BaSrSn2Se4 (space group P2/m) | r²SCAN+rVV10 | K_0: 48 GPa
BaPb4S3Te2 (space group Imm2, #44) | HSE (remark: doubtful: the cell and its end members may not have kept one structure) | alloy formation enthalpy from the Immm parent compounds BaPb4Te5 and BaPb4S5: 44.65 meV atom⁻¹